Computed values

K₃InNp₂O₉ (space group P-3m1, trigonal) was studied in r2SCAN+U, where its total spin moment equals 0.00 μB per formula unit. LaCdInGa2 (space group I-4m2) was studied in r2SCAN, where its total spin moment per formula unit equals 0.00 μB. Within HSE06, defect chalcopyrite CdGa₂Te₄ is found to have a total magnetic moment per formula unit of 0.00 μB. Hf₄CoCuAs₂ (space group Pm, monoclinic) was studied in r2SCAN, where its total magnetic moment equals 0.00 μB/formula unit. Within PBE, Co₄N (space group Cmcm, orthorhombic) is found to have a net magnetic moment of 5.43 μB per formula unit. CsCl-type HoRh was studied in B3LYP (remark: 4f moments left out), where its magnetic moment equals 0.00 μB/formula unit. Within PBEsol+SOC, Hf₄VS₆Se₄ (space group P3m1, trigonal) (remark: another spin order may be lower) is found to have a total spin moment of 1.04 μB/formula unit. Within optB88-vdW, BaSrCaBr₆ (space group P312, trigonal) is found to have a total magnetic moment of 0.00 μB per formula unit.